DFT results

When cubic F6 Mn2 Tl1 [Fm-3m] is calculated with r²SCAN, the unit cell volume is 529.9 Å³ and the number of formula units Z is 4.